First-principles data

- Sr₃Fe₂ZrO₉ (P3̄m1): r2SCAN+U theoretical whole band gap of the insulating spin 1.71 eV
- RbAuF₆ (R3̄), electrons: r2SCAN + spin-orbit coupling (remark: The electrons are so heavy that they may hop rather than move in bands, which the calculation assumes) Seebeck coefficient at 900 K (doping 1e+18 per cm³) -883 μV/K, Seebeck coefficient at 900 K (doping 1e+19 per cm³) -684 μV/K, Seebeck coefficient at 900 K (doping 1e+20 per cm³) -486 μV/K, Seebeck coefficient at 900 K (doping 1e+21 per cm³) -285 μV/K
- ordered Rb₀.₅K₂.₅P (P3m1), (0001)-plane biaxial strain: +1.5%: DFT-HSE06 lowest optical phonon at the zone centre (negative if imaginary) 48.40 cm⁻¹
- Nb2VRh9 (P4/mmm): DFT-r2SCAN resistivity times mean free path along worst axis 12.5 ×10⁻¹⁶ Ω m²
- Cr(SO₄)₂ (P1): r2SCAN+U shifted to the HSE06 gap refractive index at long wavelengths 3.04, electronic permittivity 9.24, refractive index at 589 nm 1.30, birefringence at long wavelengths 0.432, birefringence at 589 nm 0.475, onset of direct absorption at 1 per μm 0.63 eV
- TmPdAl (Pnma): DFT-r2SCAN mean Bader charge (Tm) 1.55 e, mean Bader charge (Pd) -2.58 e, mean Bader charge (Al) 1.02 e
- rock-salt PrP, holes: r2SCAN + spin-orbit coupling (remark: The undoped crystal's own electrons and holes change the coefficient by 10 μV/K or more up to 10²⁰ per cm³ at 300 K, up to 10²¹ at 600 K and up to 10²¹ at 900 K, and the second set's often at heavier doping and lower temperature too. Those values, of which some even have their sign reversed, hang on the overlap, and on giving electrons and holes the same relaxation time. r2SCAN can close a real gap. In the DFT code and without spin-orbit coupling, HSE06 gives these bands no gap) Seebeck coefficient at 900 K (doping 1e+18 per cm³) -9 μV/K, Seebeck coefficient at 900 K (doping 1e+19 per cm³) -8 μV/K, Seebeck coefficient at 900 K (doping 1e+20 per cm³) 1 μV/K, Seebeck coefficient at 900 K (doping 1e+21 per cm³) 70 μV/K
- ordered Mg₀.₄Cd₀.₂Zn₀.₄S (I4̄m2): DD-r2SCANH with spin-orbit coupling theoretical band gap 4.13 eV